Computed values

Q: What does HSE06+D3(BJ) give for BiGa$_{2}$SbSe$_{4}$Te$_{2}$ [Cm]?
A: The unit cell volume (20 atoms) is 507.5 Å³.

Task: estimate the PBE+U result for Bi$_{2}$CrMnO$_{6}$ [C2/c].
Answer: cell volume V 507.6 Å³, number of atoms in the cell 40 and volume per atom 12.69 Å³

Q: What does MS-PBEl give for AgAl$_{2}$Ni [Imm2]?
A: The unit cell volume is 114.8 Å³ and the number of atoms in the cell is 8.

Q: What does PBE give for Cd3Hg2SeTe4 [I-4m2] (remark: doubtful: it relaxed to a cell whose proportions differ from the given one's by over 8%)?
A: The unit cell volume is 703.2 Å³, the number of formula units Z is 2 and the volume per atom is 35.16 Å³.

Task: estimate the BEEF-vdW result for BaCaGe$_{4}$Ni$_{2}$Ru$_{2}$ [C222].
Answer: conventional cell volume 387.6 Å³ and number of formula units Z 2

Task: estimate the r2SCAN result for RhCu2Be3 [P4/mmm].
Answer: unit cell volume 59.94 Å³ and number of formula units Z 1

Q: What does r2SCAN give for Pd$_{5}$Sc$_{4}$Sr [P4/mmm]?
A: The volume of the conventional unit cell (Z = 1) is 192.0 Å³.

Q: What does r2SCAN give for BaCsH$_{5}$Na$_{2}$ [C2]?
A: The unit cell volume is 736.6 Å³ and the number of atoms in the cell is 36.

Task: estimate the PET-MAD-S 1.6+D3(BJ) (machine-learned potential) result for HfZrNi2Sn2 [R3m].
Answer: unit-cell volume (hexagonal axes) 333.6 Å³, number of formula units Z 3 and volume per atom 18.53 Å³

Task: estimate the MS2 result for N$_{8}$SiSn$_{5}$ [Pm].
Answer: volume of the conventional unit cell 212.0 Å³ and number of formula units Z 1

Task: estimate the PET-OMAD-S (machine-learned potential) result for rocksalt AlN.
Answer: volume of the unit cell 66.28 Å³ and number of atoms in the cell 8

Q: What does rMS-RPBEl give for B$_{2}$Fe [R$\bar{3}$m]?
A: The unit cell volume (hexagonal axes, 18 atoms) is 135.9 Å³.